crystal  symmetry  functional  result
Na2Ag2CuCl6  C2/m  r2SCAN  magnetic moment 0.00 μB per atom
Ag2GeTeO6  P-31c  r²SCAN + SOC  valence spin splitting 0.00 meV; valence spin splitting coefficient α 0.00 eV Å; conduction spin splitting 0.00 meV; conduction spin splitting coefficient α 0.00 eV Å
CuMgZn2Se4  I-42m  r2SCAN  highest phonon frequency 284 cm-1; mean phonon frequency 156 cm-1; Debye temperature of the mean phonon frequency 300 K; widest phonon gap 55 cm-1; zero point energy 29.1 meV/atom; isochoric specific heat at 298 K 0.353 J/(g K)
C14H8N2S2  P21/c  r²SCAN+rVV10  elastic constant (C11) 15.7 GPa; elastic constant (C12) 13.3 GPa; elastic constant (C13) 8.5 GPa; elastic constant (C22) 22.4 GPa; elastic constant (C23) 9.6 GPa; elastic constant (C33) 24.0 GPa